Crystal; Symmetry; Method; Theoretical smallest valence-to-conduction band separation at the same k-point [eV]
potassium mercury fluoride KHgF3; R-3c; HSE06 hybrid DFT; 2.73
CuSH; R3m; HSE06 hybrid DFT; 2.14
radium zirconium sulfide RaZrS3; I4/mcm; r²SCAN+rVV10; 1.16
Ca(OH)2·H2O; Cm; r²SCAN+rVV10; 5.39
RbKLaNbO5; P4/nmm; r2SCAN meta-GGA; 4.24
Ba2MnTcO6; P-3m1; r²SCAN+U; 1.00
potassium silver palladium fluoride K2AgPdF5; P4/mmm; HSE06 hybrid DFT; 1.99
monoclinic double perovskite Sr2MnTeO6; -; r2SCAN meta-GGA; 1.05